Simulation summary

Within r²SCAN, Ba3Pt8Cu (space group R3m) is found to have a width of hyperbolic range of 0.00 eV and a mean interband ε2 from 800 to 2500 nm of 25. Within r2SCAN+rVV10, Pm2PrRb3S6 (space group C2/m) is found to have a hole mass (along b) of 0.72 m_e, a hole mass (along a) of 0.72 m_e and a hole mass (normal to the ab plane) of 3.9 m_e. the interface between NiGe and AlGaAs2(110) was studied in r2SCAN with HSE06 band edges (remark: this method failed a lab check: a barrier's change between two contacts on one III–V crystal; this method failed a lab check: a barrier's change between two nitrides or other such compounds on Si or Ge), where its electron barrier equals 0.88 eV and its hole barrier equals 0.86 eV. Zr3O3N2 (space group Cm) was studied in r²SCAN, where its mean Bader basin volume (Zr) equals 10.9 Å³, its mean Bader basin volume (O) equals 16.3 Å³ and its mean Bader basin volume (N) equals 16.4 Å³. Within PBEsol, GaCuOSe (space group P3m1) (pressure: 2.5 GPa) is found to have a volume of 16 Å³ per atom. CBrN (space group Imm2) was studied in TASK, where its hole mass (harmonic mean over directions) equals 1.563 m_e. W3TaTi (space group Fmm2) was studied in MACE-MPA-0 (machine-learned potential) (remark: without LO-TO splitting), where its highest zone-center phonon frequency equals 218 cm⁻¹. Within MACE-MPA-0 (machine-learned potential), In4AuAgYb2 (space group Amm2) (+1.5% [010] uniaxial strain) is found to have a volume of 24 Å³ per atom. Fe2ScC2 (space group Fddd) was studied in r²SCAN, where its plasma frequency equals 3.03 eV, its rms Fermi velocity equals 2.41 ×10⁵ m/s, its resistivity times mean free path equals 14.6 ×10⁻¹⁶ Ω m², its lowest plasma frequency equals 2.33 eV, its highest plasma frequency equals 3.76 eV and its resistivity times mean free path along best axis equals 9.74 ×10⁻¹⁶ Ω m². Within HSE06 + spin-orbit coupling, p-type transport in In2Te3 (space group Cc) is found to have a Seebeck coefficient at 900 K (doping 1e+18 per cm³) of 582 μV/K, a Seebeck coefficient at 900 K (doping 1e+19 per cm³) of 394 μV/K, a Seebeck coefficient at 900 K (doping 1e+20 per cm³) of 214 μV/K and a Seebeck coefficient at 900 K (doping 1e+21 per cm³) of 84 μV/K. Sc4CS3 (space group I4/mmm) was studied in PBEsol, where its formation energy equals -1.7 eV per atom. Within r²SCAN, Rh2DyGe2 (space group I4/mmm) is found to have a field gradient Vzz (Rh) of -1.80 ×10²¹ V/m², a field gradient's asymmetry (Rh) of 0.00, a field gradient Vzz (Ge) of 3.64 ×10²¹ V/m², a field gradient's asymmetry (Ge) of 0.00, a quadrupole coupling size (Ge) of 17.3 MHz and a highest NQR line (Ge) of 2.88 MHz. Within r²SCAN, SnCuCa (space group P-6m2) is found to have a wavelength (dip in reflectance) of 600 nm and a reflectance (dip in reflectance) of 40 %. CoLi4H6 (space group P4/mnc) was studied in r²SCAN, where its interband ε2 (3 eV) equals 1.3 and its interband ε2 (5 eV) equals 1.2. Within r²SCAN, beta-Ag2Te (space group P21/c) is found to have an interband ε2 (0.5 eV) of 3.6, an interband ε2 (0.75 eV) of 3.4, an interband ε2 (1 eV) of 3.5, an interband ε2 (1.25 eV) of 4.8, an interband ε2 (1.5 eV) of 7.3 and an interband ε2 (2 eV) of 12. Zn2LaGe2 (space group P-3m1) was studied in HSE06, where its lowest optical phonon at the zone centre (negative if imaginary) equals 59.58 cm⁻¹. Within HSE06, Ag2CO3 (space group P31c) is found to have a computed band gap of 2.3 eV. Experiment gives Ag2CO3 (monoclinic, P21/m) a band gap of 2.5 eV. Within r²SCAN, Ga4Co2Sc (space group R-3m) is found to have a bulk modulus of 130 GPa. YScO3 (space group Ibca) was studied in r2SCAN + spin-orbit coupling, where its valence spin splitting equals 0.00 meV, its valence spin splitting coefficient α equals 0.00 eV Å, its conduction spin splitting equals 0.00 meV and its conduction spin splitting coefficient α equals 0.00 eV Å. Sn2Ge5C (space group R3m) was studied in GFN1-xTB (tight binding), where its lowest optical phonon at the zone centre (negative if imaginary) equals 11.48 cm⁻¹. Am2MnSbO7 (space group Imma) was studied in r2SCAN+U, where its electrons per atom (filled shells, Sb 5s) equals 0.7, its band centre from the Fermi level (filled shells, Sb 5s) equals -9.61 eV, its electrons per atom (filled shells, Sb 5p) equals 1.1, its band centre from the Fermi level (filled shells, Sb 5p) equals -6.48 eV, its electrons per atom (filled shells, O 2p) equals 4.9 and its band centre from the Fermi level (filled shells, O 2p) equals -4.25 eV. AlInCa2 (space group Fm-3m) was studied in r²SCAN, where its plasma frequency equals 5.92 eV, its rms Fermi velocity equals 9.20 ×10⁵ m/s and its resistivity times mean free path equals 13.4 ×10⁻¹⁶ Ω m². Cobalt incorporated on the yttrium sublattice (CoY) in Y2C3O9 (space group I213) was studied in r2SCAN with HSE06 band edges (remark: further charges may be stable), where its zero phonon line (electron capture at charge +1) equals 5.82 eV, its relaxation energy (electron capture at charge +1) equals 0.93 eV, its emission peak if radiative (electron capture at charge +1) equals 4.90 eV and its emission width at 300 K (electron capture at charge +1) equals 0.72 eV. U2KRb3Te6 (space group C2/m) was studied in r2SCAN+rVV10, where its distance to the next valence band of its spin equals 0.29 eV.